First-principles data

crystal, symmetry, method, remark, result
HfNbRu₂N₄ (hafnium niobium ruthenium nitride), P3m1, DFT-LDA, -, volume of the unit cell 94.15 Å³; number of formula units Z 1
Sr4H5F3, P-43m, PET-OMAD-S (machine-learned potential), -, unit cell volume 192.3 Å³; number of atoms in the cell 12
AlBInN₇Sc₄, Cm, GGA-PBE, -, volume of the conventional unit cell 313.6 Å³; number of atoms in the cell 28
SrLa, P-3m1, r²SCAN, -, unit cell volume (4 atoms) 184.1 Å³
MoSSe, P63mc, PBE+D3(BJ), -, volume of the conventional unit cell (Z = 2) 110.5 Å³
Ta2Nb2Fe, I4/mmm, PET-OMat-S (machine-learned potential), -, unit-cell volume (Z = 2) 167.1 Å³
MoCo₇ intermetallic, P6̄m2, r²SCAN, doubtful, unit cell volume (8 atoms) 89.08 Å³
Cu₂Ga₂STe₃, C2, HSE, -, unit cell volume 403.8 Å³; number of formula units Z 2
B2 NiAl, Pm-3m, GGA-PBE, -, unit cell volume 24.22 Å³; number of formula units Z 1
InFeIr₂ intermetallic, Fm3̄m, GGA-PBEsol, -, conventional cell volume (16 atoms) 238.8 Å³
Cd5HgS3Se3, P3m1, r²SCAN, -, volume of the unit cell (Z = 1) 326.2 Å³; volume per atom 27.18 Å³
As₂Ga₄NSb, I4̄, r²SCAN, -, unit cell volume 329.5 Å³; number of atoms in the cell 16
MgCdZn3S5, R3m, BEEF-vdW, -, "cell volume (hexagonal axes, 30 atoms) 665.7 Å³; volume per atom 22.19 Å³"
VTeI, F-43m, r²SCAN, -, unit cell volume 1425 Å³; number of formula units Z 16
F₃N, Pa3̄, rev-vdW-DF2, -, unit cell volume (Z = 8) 499.8 Å³
MnAl₆Sn₂ intermetallic, P6̄2m, r²SCAN, -, conventional cell volume (9 atoms) 166.0 Å³
BaGa₅ intermetallic, P6/mmm, GGA-PBEsol, -, cell volume 130.2 Å³; number of formula units Z 1
RuCo2PtAl4, Cmmm, SevenNet-0 (machine-learned potential), -, unit cell volume (16 atoms) 205.2 Å³
Mn₇Ir intermetallic, I4/mmm, SevenNet-0 (machine-learned potential), -, unit cell volume (16 atoms) 175.3 Å³
anti-Ruddlesden-Popper OSb₂Sr₄, -, r²SCAN, -, unit cell volume (Z = 2) 429.1 Å³
SrTi₂H₆ (strontium titanium hydride), P1̄, r²SCAN, -, unit cell volume 766.8 Å³; number of formula units Z 8
Pb₃S₂Se₂Sn, C2/m, SevenNet-0 (machine-learned potential), -, unit cell volume 447.2 Å³; number of formula units Z 2; volume per atom 27.95 Å³
CsLuS₂ (cesium lutetium sulfide), R3̄m, GGA-PBE, -, "volume of the unit cell (hexagonal axes, Z = 3) 338.5 Å³"
Li₄PuO₅ (lithium plutonium oxide), I4/m, r2SCAN+U, -, unit cell volume (20 atoms) 194.8 Å³
NbMoC₂ (niobium molybdenum carbide), P6̄2m, GGA-PBEsol, -, unit cell volume (Z = 3) 128.2 Å³; volume per atom 10.68 Å³
Ba₈Sc intermetallic, I4/mmm, r²SCAN, -, unit cell volume 1072 Å³; number of atoms in the cell 18
GeMgSeTe, P4/mmm, PET-OMAD-S (machine-learned potential), -, cell volume V (Z = 1) 93.18 Å³; volume per atom 23.30 Å³
Rb2CsRhF6, Fm-3m, PET-OMat-S+D3(BJ) (machine-learned potential), -, volume of the unit cell (Z = 4) 844.5 Å³
Ni₃InPb₂ intermetallic, P6/mmm, r²SCAN, -, cell volume (Z = 1) 109.5 Å³
1T-HfS₂, -, PBE+D3(BJ), -, unit cell volume 64.68 Å³; number of atoms in the cell 3
Mg2In6Ga, C2/m, r²SCAN, -, conventional cell volume (Z = 2) 438.3 Å³; volume per atom 24.35 Å³
H₂HfSe, R3̄m, MACE-MPA-0+D3(BJ) (machine-learned potential), -, "conventional cell volume (hexagonal axes, 24 atoms) 295.6 Å³"